Computed values

According to vdW-DF2, silver indium sulfide (AgInS2) in R-3m has a cell volume V (hexagonal axes, 12 atoms) of 277.2 Å³. At the DFT (PBE) level, TiAl in P-6m2 shows a cell volume V (Z = 1) of 33.40 Å³ and a volume per atom of 16.70 Å³. According to hybrid DFT (HSE06), the Ta-Rh-Co compound Ta2RhCo in P4/mmm has a cell volume V (4 atoms) of 58.52 Å³. According to DFT (PBEsol), scandium indium gallium selenide (Sc2InGaSe6) in R3 has a cell volume V (hexagonal axes) of 706.2 Å³ and a number of formula units Z of 3. According to DFT (PBEsol), Mn2Ti3O8 in C2/m (remark: not the ground state) has a cell volume V of 285.6 Å³ and a number of atoms in the cell of 26. According to PET-MAD-S 1.6 (machine-learned potential), Al5P2AsN2 in I-4m2 has a cell volume V of 321.4 Å³ and a number of atoms in the cell of 20. At the MACE-MPA-0 (machine-learned potential) level, Sb3Te3O in P63/m shows a cell volume V (Z = 2) of 432.6 Å³. According to hybrid DFT (HSE06), HfTiO4 in P2/c has a cell volume V (12 atoms) of 132.4 Å³. At the BEEF-vdW level, Ge3SSeTe4 in P3m1 (remark: doubtful: it relaxed to a cell whose proportions differ from the given one's by over 8%) shows a cell volume V of 265.5 Å³ and a number of atoms in the cell of 9. According to BLYP, strontium iridium platinum silicide (Sr2IrPtSi2) in P-4m2 has a cell volume V (Z = 1) of 150.9 Å³ and a volume per atom of 25.15 Å³. According to DFT (PBE), NaAgClI in P4/mmm has a cell volume V (4 atoms) of 110.6 Å³. At the MACE-MPA-0 (machine-learned potential) level, c-HfO2 shows a cell volume V (12 atoms) of 130.5 Å³. According to MACE-MPA-0+D3(BJ) (machine-learned potential), H4Hg2P2BrCl in Pmm2 has a cell volume V (10 atoms) of 203.5 Å³. According to SevenNet-l3i5 (machine-learned potential), titanium gallium nitride (Ti3GaN4) in P3m1 has a cell volume V of 96.49 Å³ and a number of formula units Z of 1. At the hybrid DFT (HSE06) level, NaSrCaHf2TaO9 in Pnma shows a cell volume V (Z = 4) of 765.0 Å³. At the PET-MAD-S 1.6 (machine-learned potential) level, the La-Hg-Al compound LaHg2Al in Fm-3m shows a cell volume V of 384.6 Å³ and a number of atoms in the cell of 16. According to DFT (r2SCAN), the Hf-Ti-Re compound HfTiRe in I4mm has a cell volume V (Z = 2) of 106.0 Å³. According to hybrid DFT (HSE06), Ca2Mg2SiGe in Pmc21 has a cell volume V of 276.6 Å³ and a number of formula units Z of 2. According to DFT (r2SCAN), the Ca-Ni-Sn compound CaNi6Sn6 in Immm has a cell volume V (26 atoms) of 430.3 Å³ and a volume per atom of 16.55 Å³. According to DFT (r2SCAN), the Co-Ni-Pd compound Co6NiPd in P63/mmc has a cell volume V of 181.1 Å³, a number of formula units Z of 2 and a volume per atom of 11.32 Å³. At the AM05 level, zinc-blende Si0.5Ge0.5 in F-43m shows a cell volume V (8 atoms) of 172.1 Å³. According to DFT (r2SCAN), niobium gallium boride (Nb2GaB2) in P4/mbm has a cell volume V (Z = 2) of 119.2 Å³. At the DFT (r2SCAN) level, cerium nickel carbide (CeNiC2) in Amm2 shows a cell volume V of 105.4 Å³, a number of formula units Z of 2 and a volume per atom of 13.18 Å³. According to MACE-MPA-0 (machine-learned potential), the Zr-Fe-Ga compound ZrFeGa in P-62m has a cell volume V of 142.0 Å³, a number of formula units Z of 3 and a volume per atom of 15.77 Å³.